Computed values

| formula | symmetry | method | average of the 2 shortest interatomic distances from the Se site [Å] |
|---|---|---|---|
| Al2RbKSe4 | Pm | DFT-r2SCAN | 2.390 |